Crystal	Symmetry	Case	Functional	Lattice constant a [Å]	Lattice constant c [Å]	Density [g/cm³]	Mean distance to the nearest neighbour [Å]	Shortest distance from In to its first shell of neighbours [Å]	Longest distance from In to its first shell of neighbours [Å]
ordered In0.75Ga0.25Sb	R3m	+0.75% axial strain in the [0001] direction	GGA-PBE	4.620	91.06	5.336	2.814	2.849	2.881